Computed values

La₆Mg₂₃C (space group Fm3̄m); r2SCAN; relative increase in electrical resistivity with temperature at room temperature 0.36 % per K; volume resistivity at 77 K 28 micro-ohm cm; electrical resistivity ρ at room temperature of a 8 nm wire oriented along the most favourable of the three axes 220 micro-ohm cm; current-weighted electron mean free path at room temperature 3.3 nm; transport relaxation time τtr (Drude model, 300 K) 9.3 fs; electronic thermal conductivity LσT at room temperature (Wiedemann–Franz) 4.4 W/mK
Zn(AsF6)2 (space group P-1), holes; HSE06 + SOC (remark: The holes are so heavy that they may hop rather than move in bands, which the calculation assumes); Seebeck coefficient at 900 K and a carrier concentration of 1e+18 cm⁻³ 910 μV K⁻¹; Seebeck coefficient at 900 K and a carrier concentration of 1e+19 cm⁻³ 712 μV K⁻¹; Seebeck coefficient at 900 K and a carrier concentration of 1e+20 cm⁻³ 513 μV K⁻¹; Seebeck coefficient at 900 K and a carrier concentration of 1e+21 cm⁻³ 315 μV K⁻¹
Pm-3n V3Si(100) on R-3m MgCN2(01-12); r2SCAN+rVV10; smallest cross-interface atomic separation 2.01 Å; interfacial dipole shift 0.91 eV
Sc4Ru3Ag (space group R-3m); r2SCAN; real part of the relative permittivity at 633 nm -0.53; ε2 at 633 nm 13
Y₁₀BC (space group P2₁/m), 2/2 SL; r2SCAN; volume 29.1 Å³ per atom
ordered In₀.₅Al₀.₅Sb (space group I4̄2d), temperature: 600, bands: hse06, carriers: holes, doping: 19; AMSET without the carriers' screening of phonons (r2SCAN's bands fitted to HSE06's, with spin-orbit coupling); AMSET-calculated hole mobility μh at 600 K 149 cm²/Vs; second-best-axis μp at 600 K computed with AMSET 147 cm²/Vs; relative contribution of polar optical phonons to hole scattering in the pure crystal at 600 K 85 %; 1/τ_POP (holes, pure crystal, 600 K) 26.8 per ps; AMSET-calculated mobility at 600 K for a hole concentration of 10¹⁹ cm⁻³ 102 cm²/Vs; AMSET-predicted p-type electrical conductivity at a carrier density of 10¹⁹ cm⁻³ and T = 600 K 164 S/cm
Ti₄Nb₄Zn (space group I4/mmm); r2SCAN; principal component of the electric field gradient at the titanium site 0.39 ×10²¹ V/m²; η of the EFG at Ti 0.37; Ti NQCC (absolute value) 2.34 MHz; Ti NQR frequency ν_NQR (highest line) 0.495 MHz; principal component of the electric field gradient at the niobium site 2.97 ×10²¹ V/m²; η of the EFG at Nb 0.77
ordered Mg₀.₇₅Cd₀.₂₅Te (space group P4̄3m), antimony incorporated on the tellurium sublattice; the study of a defect (r2SCAN+rVV10, along one configuration coordinate); acceptor-related photoluminescence bandwidth (room temperature) 0.34 eV; defect Huang-Rhys factor S 15.6
RbAg₂ZnF₅ (space group Immm); r2SCAN; effective electron mass in the c direction 0.44 m_0; me*[010] 0.51 m_0; electron effective mass along the a axis 0.52 m_0
BaAu2HfS4 (space group I222), on the lattice of BaAu2HfSe4; MS0; theoretical bandgap energy 1.77 eV
KSc(CO₃)₂ (space group R3̄); r2SCAN + SOC; valence-band spin splitting 0.00 meV; linear-in-k valence-band spin-splitting parameter 0.00 eV Å; conduction-band spin splitting Δc 0.00 meV; k-linear conduction-band spin-splitting coefficient 0.00 eV Å
K3NpO4(O2) (space group P21/c), at 300 K; r2SCAN; κph 1.3 W/mK; isotopically pure lattice thermal conductivity 1.3 W/mK; lattice thermal conductivity at a crystallite size of 100 nm 1.1 W/mK; phononic thermal diffusivity 0.64 mm²/s; volumetric heat capacity at constant volume 2.04 MJ/(m³ K); heat-capacity-weighted anharmonic linewidth (% of frequency) 5.8